Calculated properties

orthorhombic Ti2MnRh3 [Cmmm]
functional: r²SCAN
Ti 3d PDOS at E_F (states/eV/Ti atom): 0.65
Mn 3d PDOS at E_F (states/eV/Mn atom): 0.22
Rh 4d PDOS at E_F (states/eV/Rh atom): 0.32

triclinic SrBiCr2O6 [P1]
functional: r2SCAN+U shifted to the HSE06 gap
zero-frequency electronic refractive index: 2.64
electronic part of the relative permittivity (ε_el): 6.95
refractive index at 589 nm: 2.73
birefringence in the long-wavelength limit: 0.488
Δn(589 nm): 0.367
absorption threshold for vertical transitions at α = 1 μm⁻¹: 1.80 eV

triclinic bismuth triazide [P-1]
functional: r2SCAN shifted to the HSE06 gap+SOC
refractive index at 589 nm in a direction 29° from the a axis: 2.25
n(589 nm) at 49° from c: 2.62
n (λ = 589 nm, E at 26° to b): 2.72

C49 ZrSi2 (010) on SiO2 (001) [P4_32_12]
functional: r2SCAN+rVV10 with HSE06 band edges
remark: this method failed a lab check: a barrier's change between two metals on one substrate
E_c − E_F at the interface: 3.50 eV
E_F − E_v at the interface: 4.09 eV